DFT (r2SCAN) gives KZnSb (P6_3/mmc, hexagonal) a magnetization M of 0.00 Bohr magnetons per atom.

r²SCAN+U+rVV10 gives MnSnF6 (R-3) a magnetization M of 0.00 Bohr magnetons per atom.